Computed values

## YTiS3 (Pnma)
DFT-r2SCAN results
μ_Ti: 0.75 μ_B

## CsNaPb2Br6 (R3, No. 146), neutral native Na interstitial (Na_i), 30-atom supercell, referenced to the pure elements
MACE-MPA-0 (machine-learned potential) results
formation enthalpy: -1.56 eV

## C16H10N4 (P-1, No. 2)
DFT-HSE06 results
calculated Eg (direct): 2.53 eV
calculated band gap including spin-orbit coupling: 2.53 eV

## sanmartinite (ZnWO4)
DFT-r2SCAN results
electron effective mass along the b axis: 1.1 m_e
conduction-band effective mass 26° off the bc-plane normal: 1.4 m_e
electron effective mass along a direction 26° from [001]: 2.9 m_e